Eu(PF6)Cl (P63/mmc) was studied in r2SCAN+rVV10, where its D$_{calc}$ equals 4.18 g/cm3, its decomposition energy ΔE$_d$ (compound minus competing phases) equals 14 meV per atom and its cohesive energy per atom equals 4.49 eV atom⁻¹.

monoclinic FeSbAs (P2/m) was studied in r²SCAN, where its D$_{calc}$ equals 7.48 g/cm3, its decomposition energy ΔE$_d$ (compound minus competing phases) equals 133 meV per atom, its cohesive energy per atom equals 3.30 eV atom⁻¹ and its electronic density of states at the Fermi level N(E$_F$) equals 0.30 per eV per atom.

Within r²SCAN, cubic KCaBi (F$\bar{4}$3m) is found to have a D$_{calc}$ of 3.89 g/cm3, a decomposition energy ΔE$_d$ (compound minus competing phases) of 140 meV per atom and a cohesive energy per atom of 2.48 eV atom⁻¹.

In experiments on NbN (Fm-3m), the density is 8.4 g/cm³ (NaCl type) and the cohesive energy is 7.49 eV per atom (NaCl type). cubic niobium nitride was studied in r²SCAN, where its D$_{calc}$ equals 8.27 g/cm3, its decomposition energy ΔE$_d$ (compound minus competing phases) equals 229 meV per atom, its cohesive energy per atom equals 6.70 eV atom⁻¹ and its electronic density of states at the Fermi level N(E$_F$) equals 0.44 per eV per atom.